Computed values

We ran HSE06 with spin-orbit coupling on NaReP2 [P63/mmc] and found that its minimum direct gap minus fundamental gap from HSE06 with spin-orbit coupling is 0.00 eV and its HSE06 band gap reduction due to spin-orbit coupling is 0.24 eV.